compound & symmetry & functional & C$_V$,m at 50 K [J/(mol K)] & C$_V$,m at 100 K [J/(mol K)] & C$_V$,m at 200 K [J/(mol K)] & C$_V$,m at 298 K [J/(mol K)] & C$_V$,m at 600 K [J/(mol K)] & C$_V$,m at 1000 K [J/(mol K)] & observed \\
\hline
phenakite-type Li$_2$BeF$_4$ & - & r²SCAN & 18.9 & 49.0 & 97.3 & 126.0 & 158.9 & 168.7 & heat capacity 135.3 J/(mol K) (298 K) \\
Cs$_3$Bi$_2$ & C2/c, monoclinic & r2SCAN+rVV10 & 103.5 & 118.5 & 123.0 & 124.0 & 124.5 & 124.5 & - \\
BaLaMnNbO$_6$ & P1, triclinic & r2SCAN+U & 42 & 102 & 173 & 206 & 236 & 245 & - \\
Mn$_5$SiB$_2$ & I4/mcm, tetragonal & r²SCAN & 12.8 & 60.0 & 127.2 & 158.4 & 187.2 & 195.2 & - \\
EuIBr & Pnma, orthorhombic & r2SCAN+rVV10 & 46.5 & 65.4 & 72.3 & 73.8 & 74.4 & 74.7 & - \\
TlScTe$_2$ & R-3m, rhombohedral & r2SCAN+rVV10 & 56.0 & 82.0 & 94.4 & 97.2 & 99.2 & 99.6 & - \\
LaHICl & P6$_3$mc, hexagonal & r2SCAN+rVV10 & 32.0 & 56.8 & 71.2 & 78.4 & 91.2 & 96.0 & - \\
SrLa$_2$Se$_4$ & I-42d, tetragonal & r2SCAN+rVV10 & 73.5 & 134.4 & 163.1 & 169.4 & 173.6 & 174.3 & - \\
Nd$_4$O$_4$Se$_3$ & Amm2, orthorhombic & r²SCAN & 70 & 143 & 213 & 241 & 265 & 271 & - \\
NbP2 & C2/m & r²SCAN & 5.7 & 25.8 & 53.7 & 63.9 & 72.0 & 73.8 & - \\
CuSbS$_3$ & R-3, rhombohedral & r2SCAN+rVV10 & 28.0 & 63.5 & 101.0 & 113.0 & 121.5 & 123.5 & - \\
wurtz-stannite AgCd$_2$GaS$_4$ & - & r²SCAN & 68.0 & 117.6 & 167.2 & 183.2 & 195.2 & 197.6 & - \\
WC-type NbN & P-6m2, hexagonal & r²SCAN & 1.4 & 9.6 & 26.6 & 36.2 & 45.8 & 48.4 & NbN (phase not stated): heat capacity 38.99 J/(mol K) (298.15 K) \\
C15b Laves phase MgCu$_4$Sn & - & r²SCAN & 47.4 & 99.0 & 133.2 & 141.6 & 147.6 & 148.8 & - \\
PH$_4$Br & P4/nmm, tetragonal & r2SCAN+rVV10 & 27.6 & 45.0 & 62.4 & 75.6 & 102.6 & 122.4 & - \\
BaVSi2O7 & Cmcm & r2SCAN+U & 30 & 78 & 145 & 186 & 240 & 261 & - \\
CuMnCrS$_4$ & Imma, orthorhombic & r²SCAN & 24.5 & 76.3 & 134.4 & 154.7 & 169.4 & 172.9 & - \\
Na$_3$AuS$_2$ & R-3c, rhombohedral & r²SCAN & 48.0 & 97.8 & 131.4 & 140.4 & 147.0 & 148.8 & - \\
Ca2Al3O5(OH)3 & Cmce & r²SCAN & 27 & 90 & 189 & 251 & 331 & 362 & - \\
CoSO4 & Pnma & r2SCAN+U & 15.0 & 42.6 & 76.2 & 97.2 & 128.4 & 141.0 & CoSO4 (α, Cmcm): heat capacity 103.22 J/(mol K) (298.15 K, low-temperature calorimetry) \\
monoclinic Sr$_2$MnMoO$_6$ & - & r2SCAN+U & 41 & 100 & 170 & 203 & 235 & 244 & - \\
Hf6Pd7Al16 & Fm-3m & r²SCAN & 154 & 371 & 583 & 652 & 705 & 716 & - \\
Ga$_3$AsTeSe$_2$ & Cm, monoclinic & r2SCAN+rVV10 & 60.9 & 114.8 & 154.0 & 164.5 & 172.2 & 173.6 & - \\
Al2CS & I-42d & r²SCAN & 4.8 & 23.6 & 55.2 & 72.4 & 90.8 & 96.4 & - \\